At the HSE06 with spin-orbit coupling where it matters, at 300 K level, Zn2BeS3 (Cmc21) shows a hole density-of-states effective mass (HSE06) of 0.99 m₀.